Calculated properties

HSE06 gives HfNi5As [P4/mmm] (in the TiNi5As lattice) a DOS within ~0.2 eV of E_F of 0.278 states/eV per atom.

r2SCAN with HSE06 band edges predicts that a substitutional N impurity at the C site (N_C) in Sc4C3 [I-43d] (in the growth regime where the defect forms most readily) (remark: further charges may be stable) has a defect formation energy at the valence band maximum (q = +1) of 0.31 eV and a defect formation energy at the valence band maximum (q = 0) of 1.32 eV.

r²SCAN gives a Sc4Co2Pd5Sn4(100) slab [P-42m] an electron work function of 3.98 eV.

r2SCAN and r2SCAN+rVV10 gives PtSn3S8 [R-3m] a static relative permittivity of 12.0.

RPBE gives rocksalt AgCl [Fm-3m] (remark: of the electrons alone, at long wavelengths) a refraction index of 2.13 and a Δn of 0.000. Experimentally, it has a refractive index of 2.096 (chlorargyrite, at 486 nm).

r²SCAN predicts that Ag2Au2Zn [Cmc2_1] has a density of states at the Fermi level with spin-orbit coupling of 0.25 per eV per atom.

r2SCAN+rVV10 predicts that single-layer GeSe on a Ru (11-20) electrode (remark: the sheet didn't stay whole) has a work of separation without relaxation of 4.349 J m⁻² and a WF of the contact of 4.421 eV.

r2SCAN+rVV10 gives a LaNiIn4(010) slab [Cmcm] (ISPIN = 1) a surface energy γ of 1.08 J m⁻².

r2SCAN+rVV10 predicts that NaSrBi [P-62m] has a Sr NQCC (absolute value) of 31.4 MHz and a highest nuclear quadrupole resonance frequency of strontium of 5.23 MHz.

r2SCAN+U predicts that a SrCaCrF7(100) slab [Pnma] (outermost layer F, subsurface CaF4, from the bulk band edges) has an E_vac − E_VBM of 6.87 eV.

r²SCAN gives ZrGe [Pnma] a DOS within ~0.4 eV of E_F of 0.299 states/eV per atom.

r²SCAN gives Sr5Al2Si2N8 [Pbcn] an a-axis electron effective mass of 1.3 m0, a conduction-band effective mass along c of 1.6 m0 and a conduction-band effective mass along b of 1.8 m0.